{"compound": "LaNiO2", "space_group": "P4/mmm", "method": "DFT (r2SCAN)", "cell volume V (4 atoms) [Å³]": 52.56, "volume per atom [Å³]": 13.14}
{"compound": "SrBaRu2O6", "space_group": "Fm-3m, No. 225", "method": "DFT (PBE)", "cell volume V (40 atoms) [Å³]": 513.1, "volume per atom [Å³]": 12.83}
{"compound": "Na2AlI3", "space_group": "Immm", "method": "DFT (PBEsol)", "remark": "doubtful: it relaxed to a cell whose proportions differ from the given one's by over 8%", "cell volume V [Å³]": 401.3, "number of formula units Z": 2}
{"compound": "Ca3YO4", "space_group": "P4/mmm, No. 123", "method": "DFT (r2SCAN)", "cell volume V (Z = 1) [Å³]": 109.8}